At the r²SCAN level, La$_2$RuCu$_3$Sn$_4$ [No. 115] (remark: metallic, and in good metals electrons carry most of the heat) shows a B/G of 2.68, a longitudinal acoustic velocity of 4.08 km/s, a transverse speed of sound of 2.04 km/s, an average acoustic velocity of 2.29 km/s, a Θ$_D$ of 244 K and a theoretical minimum κ$_L$ of 0.58 W/m-K.

According to r²SCAN, dizinc pyrophosphate [No. 2] has an E_above_hull of 8 meV atom⁻¹, a cohesive energy (E$_{coh}$) of 4.87 eV per atom and a D$_{calc}$ of 4.16 g/cm3. In experiments on Zn2P2O7 (α, C2/c), the density is 4.13 g/cm³ (single crystal, X-ray density, X-ray diffraction).

At the r²SCAN+rVV10 level, Ca$_6$PoSe$_5$ [No. 12] shows a nearest-neighbour bond length d(Ca–Se) of 2.89 angstrom and a nearest-neighbour bond length d(Ca–Po) of 3.12 angstrom.

At the r²SCAN+SOC level, BaMgBiF [No. 129] (remark: The undoped crystal's own electrons and holes change the coefficient by 10 μV/K or more up to 10¹⁸ per cm³ at 900 K, and the second set's often at heavier doping and lower temperature too. Those values hang on the gap, and on giving electrons and holes the same relaxation time. r2SCAN usually makes a gap too narrow. HSE06 gives these bands a gap of 0.90 eV) shows a S (undoped, τ ∝ 1/DOS, 600 K) of -342 uV/K and a S (undoped, τ ∝ 1/DOS, 900 K) of -216 uV/K.

According to HSE06, holes in Cs2NaErF6 [Fm-3m] (remark: The holes are so heavy that they may hop rather than move in bands, which the calculation assumes) has a thermopower at 900 K for a doping level of 1e+18 cm⁻³ of 967 uV/K, a thermopower at 900 K for a doping level of 1e+19 cm⁻³ of 769 uV/K, a thermopower at 900 K for a doping level of 1e+20 cm⁻³ of 571 uV/K and a thermopower at 900 K for a doping level of 1e+21 cm⁻³ of 372 uV/K.

At the r²SCAN+rVV10 with HSE06 band edges level, a Ga$_4$GeO$_8$(20$\bar{1}$)/RuAs$_2$(010) heterostructure shows a valence band discontinuity ΔE$_v$ (positive if higher in Ga$_4$GeO$_8$) of -3.51 eV and a conduction band discontinuity ΔE$_c$ (positive if higher in Ga$_4$GeO$_8$) of -0.26 eV.

According to r²SCAN+SOC, Rh2Pt9Ag [P4/mmm] has a magnetic anisotropy constant K of 0.95 MJ/m³.

At the HSE06 level, a defect pair of W on the Hf site and Sc on the Hf site in baddeleyite-type hafnium(IV) oxide shows a double acceptor level (−/2−) above E$_v$ of 5.11 eV and a double acceptor level (−/2−) below E$_c$ of 0.58 eV.

At the r²SCAN with HSE06 band edges level, interstitial La in lanthanum pyrosilicate [No. 1] shows a no. of unpaired e⁻ (charge +3) of 0.00, a no. of unpaired e⁻ (charge +2) of 1, a no. of unpaired e⁻ (charge +1) of 0.00 and a no. of unpaired e⁻ (charge 0) of 1.

At the r²SCAN level, ThCs2Br5I [I4mm] shows an average volume per atom of 42.3 Å3/atom.

According to r²SCAN, Ta$_4$CoC$_2$ [No. 63] has an electronic density of states at the Fermi level N(E$_F$) of 0.52 per eV per atom.

According to r²SCAN+rVV10, Ga$_2$GeTe [No. 115] has a theoretical minimum direct energy gap of 0.82 eV.

At the r²SCAN shifted to the HSE06 gap+SOC level, CsLaTeBr$_2$ [No. 63] shows a theoretical E$_{onset}$ − E$_g$ of 0.00 eV, a direct absorption edge (α = 10 μm⁻¹) of 3.35 eV, a direct-transition absorption coefficient α(589 nm) of 3.2 per μm and a maximum theoretical PV efficiency for a 0.5-micrometer-thick absorber (direct absorption only) of 28.7 %.

According to r²SCAN+rVV10, amorphous Ge27S50Te23 (remark: a learned potential made the glass) has an ε$_∞$ of 5.79 and a static dielectric constant (electronic + ionic) of 8.31.

At the r²SCAN level, MgIr$_2$Al [No. 123] shows an ε$_2$^inter(0.5 eV) of 24, an ε$_2$^inter(0.75 eV) of 6.6, an ε$_2$^inter(1 eV) of 3.1, an ε$_2$^inter(1.25 eV) of 2.8, an ε$_2$^inter(1.5 eV) of 4.2 and an ε$_2$^inter(2 eV) of 12.

According to r²SCAN+rVV10, KAg$_3$HfS$_4$ [No. 215] has a splitting of the top two valence bands of 0.00 eV.

According to r²SCAN+rVV10, C18H32CuN2O16 [P-1] has an electric field gradient V$_{zz}$ at N of 2.70 ×10²¹ V/m², a quadrupole asymmetry parameter for nitrogen of 0.37, a N quadrupolar coupling constant C$_Q$ (absolute value) of 1.33 MHz, a max. NQR freq. (N) of 1.12 MHz, an electric field gradient V$_{zz}$ at Cu of -17.3 ×10²¹ V/m² and a quadrupole asymmetry parameter for copper of 0.06.

At the r²SCAN level, SrMgZn$_2$Ga [No. 107] shows a reflection dip wavelength λ$_{dip}$ of 490 nm and a R at the reflectance dip of 51 %.

According to PBEsol, zinc fluorotitanate [No. 225] (+3% (001) biaxial strain) has an energy relative to the unstrained structure of 14.82 meV atom⁻¹ and an average in-plane stress (tensile positive) of 4.856 GPa.

According to r²SCAN, CaAgZnGe$_2$ [No. 119] has an average volume per atom of 19.7 Å3/atom.

According to HSE06, a slab cut parallel to the (110) plane of Ga$_2$NP (thickness ≈ 9 Å, indices referred to the ordered cell, As substituted for the outermost P) has a theoretical smallest direct gap of 2.429 eV.

At the r²SCAN+rVV10 level, AlSiP [No. 156] shows a theoretical electronic band gap of 0.90 eV.

At the HSE06 level, the CaFe2O4-type strontium yttrate(100) surface (terminated by a half-occupied layer of Sr, with O beneath, from the bulk band edges) shows a surface ionisation energy of 4.50 eV.

According to PBEsol+D3(BJ), InGa3Sb4 [P-4m2] has an average volume per atom of 29.0 Å3/atom.

According to r²SCAN, Ni$_4$Pd$_3$Pt$_2$ [No. 12] has a number of 3d electrons per nickel atom in filled states of 8.7, a centroid of the occupied Ni 3d PDOS (E$_F$ = 0) of -2.15 eV, a number of 4d electrons per palladium atom in filled states of 9.3, a centroid of the occupied Pd 4d PDOS (E$_F$ = 0) of -3.20 eV, a number of 5d electrons per platinum atom in filled states of 9.0 and a centroid of the occupied Pt 5d PDOS (E$_F$ = 0) of -3.47 eV.

According to MACE-MPA-0+D3(BJ) (machine-learned potential), GaSiO$_3$ [No. 162] has a lowest zone-centre optic mode frequency (negative when imaginary) of 175.6 cm^-1.

At the r²SCAN+rVV10 level, CsNdTe$_2$ [No. 166] (remark: 4f levels left out) shows an E_above_hull of 0.0 meV atom⁻¹, a D$_{calc}$ of 5.38 g/cm3 and a formation energy E$_f$ calculated with spin–orbit coupling (SOC) of -1.673 eV per atom.

According to r²SCAN+U, the (101) surface of GdTi2O5 [Pbam] (ending in Ti over GdO2, pattern: 1 of 2 that end so) has a Δz of surface Ti (positive away from the slab center) of -0.31 angstrom.

At the r²SCAN+rVV10 level, LaCuTe$_2$ [No. 10] (temp. 300 K) shows a median mean free path of heat-carrying phonons of 39 nm, a median group velocity v$_g$ of the heat carriers of 1.7 km/s and a median relaxation time of heat-carrying phonons of 21 ps.

According to r²SCAN, a defect pair of a F interstitial and a F interstitial in m-zirconium(IV) oxide (remark: the host may rearrange around F_i–F_i(0)) has a transition level (0/2−) above E$_v$ of 1.42 eV.

According to r²SCAN+U, Mg2NiO3 [C2/m] has a mean atoms-in-molecules (AIM) charge on Mg of 1.75 e, a mean atoms-in-molecules (AIM) charge on Ni of 1.26 e and a mean atoms-in-molecules (AIM) charge on O of -1.59 e.

According to vdW-DF-C09, a neutral Ba-site vacancy in BaIrNiAs$_2$ [No. 119] (pure-element reservoirs, 25-atom supercell) (remark: doubtful: it includes the strain energy of another functional's geometry) has a formation enthalpy of 3.49 eV.